First-principles data

1. ScCu4Cd (F-43m), at the lattice parameters of ScCu4In: DFT-HSE06 lowest Γ-point phonon frequency excluding acoustic modes (imaginary reported as negative) 102.7 cm^-1
2. C (Fd-3m), +1.5% biaxial strain in the (110) plane: DFT-PBEsol lowest Γ-point phonon frequency excluding acoustic modes (imaginary reported as negative) 1250 cm^-1, direction-averaged optical dielectric constant 5.924, mean long-wavelength refractive index 2.434 [measured: unstrained C (diamond, Fd-3m): electronic permittivity 5.5 (table mostly at 300 K), refractive index 2.42 (average index)]
3. Pt6Al2B (Fm-3m): DFT-PBEsol lowest Γ-point phonon frequency excluding acoustic modes (imaginary reported as negative) -48.48 cm^-1
4. Zr5C2N3 (P-6m2): PET-OMat-S (machine-learned potential) lowest Γ-point phonon frequency excluding acoustic modes (imaginary reported as negative) 38.57 cm^-1